NbWRu6Si4 (I4/mmm) by DFT (r2SCAN) -> frequency of the lowest Γ-point optical mode (negative values denote imaginary frequencies) 44.45 cm^-1